Simulation summary

| Formula | Symmetry | Functional | Result |
|---|---|---|---|
| Ta₃As₂O₁₀F | No. 5 | r²SCAN+rVV10 | unit cell volume 444.5 Å³; number of atoms in the cell 32 |
| U2PtC2 | I4/mmm | CHGNet 0.3.0 (machine-learned potential) | unit cell volume (Z = 2) 154.1 Å³ |